| Crystal | Symmetry | Functional | Result |
|---|---|---|---|
| ordered In$_{0.875}$Al$_{0.125}$Sb | R3m, no. 160 | PBEsol | cell volume (hexagonal axes) 1628 Å³; number of atoms in the cell 48; volume per atom 33.92 Å³ |
| ZrTiS$_{4}$ | P$\bar{3}$m1, no. 164 | LDA | cell volume 115.2 Å³; number of formula units Z 1 |
| TiSi$_{2}$O$_{6}$ | C2/c, no. 15 | rigid-ion Morse (force field) | cell volume 415.0 Å³; number of formula units Z 4; volume per atom 11.53 Å³ |
| BaPt$_{4}$In | F$\bar{4}$3m, no. 216 | HSE06 | cell volume (Z = 4) 469.8 Å³ |
| CuCoTiO$_{4}$ | Imma, no. 74 | PET-OMAD-S (machine-learned potential) | cell volume (Z = 4) 275.0 Å³; volume per atom 9.821 Å³ |
| InGaBi$_{2}$ | P$\bar{4}$m2, no. 115 | PET-OMat-S (machine-learned potential) | cell volume 116.4 Å³; number of formula units Z 1 |
| ZrWSn2S8 | C2/m | r2SCAN | cell volume 565.1 Å³; number of atoms in the cell 24 |
| HoAu$_{3}$ | Pmmn, no. 59 | revTPSS | cell volume (8 atoms) 151.4 Å³ |
| ZrTiN$_{2}$ | C2/m, no. 12 | r2SCAN | cell volume 86.29 Å³; number of formula units Z 2 |
| cubic STO | Pm$\bar{3}$m, no. 221 | PBEsol | cell volume 59.00 Å³; number of formula units Z 1 |
| Li2NiSn | F-43m | r²SCAN+rVV10 | cell volume (Z = 4) 227.4 Å³ |
| WFeCo4 | F-43m | PET-OMat-S (machine-learned potential) | cell volume (Z = 4) 279.2 Å³; volume per atom 11.63 Å³ |
| GaAl$_{2}$P$_{2}$Sb | I$\bar{4}$m2, no. 119 | PET-OMat-S+D3(BJ) (machine-learned potential) | cell volume (Z = 2) 275.1 Å³; volume per atom 22.93 Å³ |
| SnGeSi$_{4}$ | Imm2, no. 44 | PET-OMat-S (machine-learned potential) | cell volume 278.5 Å³; number of formula units Z 2; volume per atom 23.20 Å³ |
| WC-type zirconium monosulfide | - | r2SCAN | cell volume (2 atoms) 35.80 Å³ |
| CuPd2Al4 | Cmmm | r²SCAN+SOC | cell volume (14 atoms) 210.6 Å³ |